Calculated properties

1. AgMgSn (I4/mmm), neutral magnesium monovacancy (V(Mg)), 30-atom simulation cell, with respect to the elemental phases: DFT-PBEsol (remark: doubtful) formation energy E_f 1.04 eV
2. LiO₂Pr (P2₁/c), at T = 300 K: DFT (r2SCAN) median mean free path (MFP) of heat-conducting phonons 24 nm, median phonon group velocity (heat-carrying modes) 3.2 km s⁻¹, median τ of heat-carrying phonons 6.9 ps
3. KOH (P21/c): DFT (r2SCAN) elastic shear modulus 10.7 GPa, tensile modulus 28.5 GPa, Poisson's ratio (μ) 0.34, density ρ 2.29 g/cm3, inverse volume compressibility 28.9 GPa, universal anisotropy 10; vs lab value: KOH (α, P21/m): density 2.12 g/cm³ (298 K)
4. GaSb (110)/RbN₃ (100), coincidence cell 2: r²SCAN+rVV10 interface separation energy 0.342 J/m^2, shortest distance across the interface 2.14 angstrom, interfacial dipole energy 1.97 eV
5. A15 AlMo₃ (Pm3̄n), at T = 300 K: DFT (r2SCAN) median mean free path (MFP) of heat-conducting phonons 150 nm, median phonon group velocity (heat-carrying modes) 3.6 km s⁻¹, median τ of heat-carrying phonons 44 ps
6. LiScAs2O7 (C2): DFT (r2SCAN) energy separation between the two highest valence bands 0.15 eV
7. CaIr₂P₂ (P3₂21), substitutional silicon on the phosphorus site (Si(P)), optimal growth conditions for forming the defect: r²SCAN with HSE06 band edges defect formation energy of the 0 charge state for EF at the valence band edge 0.62 eV, defect formation energy of the -1 charge state for EF at the valence band edge 0.63 eV
8. Al6N5As (P31m): hybrid DFT (HSE06) theoretical energy band gap 3.98 eV